At the r²SCAN level, BaSb2O6 (space group P-31m, No. 162) shows a unit-cell volume of 142.8 Å³, a number of formula units Z of 1 and a volume per atom of 15.87 Å³.

At the MACE-MPA-0 (machine-learned potential) level, OsPt5 (space group Cmmm, No. 65) shows a unit cell volume (Z = 2) of 183.9 Å³.

At the rVV10 level, K2CuGa3Se6 (space group C2/c, No. 15) shows a cell volume (96 atoms) of 2599 Å³ and a volume per atom of 27.07 Å³.

At the GGA-PBE level, GeZrO4 (space group P4/nbm, No. 125) shows a unit-cell volume (12 atoms) of 127.2 Å³.

At the r²SCAN level, LiInW2O8 (space group C2/c) shows a unit cell volume (Z = 4) of 553.4 Å³.

At the PET-OMat-S (machine-learned potential) level, V2CuSi (space group P4/mmm, No. 123) shows a unit cell volume (4 atoms) of 50.74 Å³.

At the r²SCAN level, VMnRuAl (space group F-43m) shows a cell volume V of 207.0 Å³, a number of atoms in the cell of 16 and a volume per atom of 12.94 Å³.

According to GGA-PBEsol, LaSc2Ga2 (space group I4/mmm, No. 139) has a unit cell volume of 233.5 Å³ and a number of formula units Z of 2.

At the GGA-PBEsol level, Hg5S3Se2 (space group Cm, No. 8) shows a volume of the conventional unit cell of 533.7 Å³ and a number of formula units Z of 2.

According to N12, NbVAl (space group Imma) has a conventional cell volume of 181.8 Å³, a number of formula units Z of 4 and a volume per atom of 15.15 Å³.

According to r²SCAN, Pb4N2Se (space group Cmcm) has a unit cell volume (28 atoms) of 639.1 Å³.

At the r²SCAN level, NbVRh2 (space group P4/mmm, No. 123) shows a unit-cell volume (Z = 1) of 58.40 Å³.

At the r²SCAN level, TiMn2Be (space group Fm-3m, No. 225) shows a unit cell volume of 195.7 Å³ and a number of atoms in the cell of 16.

According to MACE-MPA-0 (machine-learned potential), beta-quartz GeO2 has a unit cell volume of 150.9 Å³ and a number of formula units Z of 3.

According to HSE, Pt10PbSi (space group Pmmm, No. 47) has a conventional cell volume (Z = 1) of 186.5 Å³.

According to r²SCAN+rVV10, Cs5SbO (space group Immm) has a cell volume (Z = 2) of 583.1 Å³ and a volume per atom of 41.65 Å³.

At the GGA-PBEsol level, MgInCoCl6 (space group P312) shows a unit cell volume (9 atoms) of 213.6 Å³ and a volume per atom of 23.73 Å³.

At the PET-OMat-S+D3(BJ) (machine-learned potential) level, Hf2SnS6 (space group P-31m) shows a volume of the conventional unit cell of 198.2 Å³ and a number of atoms in the cell of 9.

At the HSE level, NaCu2PSeS3 (space group Cm, No. 8) shows a unit cell volume of 321.2 Å³ and a number of atoms in the cell of 16.

According to GGA-PBEsol, Li4AgInSn2 (space group R-3m, No. 166) has a cell volume V (hexagonal axes, 24 atoms) of 424.2 Å³ and a volume per atom of 17.68 Å³.

At the PET-MAD-S 1.6 (machine-learned potential) level, SnSi7 (space group R3, No. 146) shows a volume of the unit cell (hexagonal axes) of 474.2 Å³, a number of formula units Z of 3 and a volume per atom of 19.76 Å³.

According to rVV10, UAs2 (space group P4/nmm, No. 129) has a volume of the unit cell of 134.4 Å³, a number of formula units Z of 2 and a volume per atom of 22.40 Å³.

At the PET-MAD-S 1.6 (machine-learned potential) level, cubic LaAlO3 shows a cell volume V of 53.85 Å³ and a number of formula units Z of 1.

According to r²SCAN, Cs3Au3Bi2 (space group R-3m, No. 166) has a volume of the unit cell (hexagonal axes, 24 atoms) of 928.6 Å³ and a volume per atom of 38.69 Å³.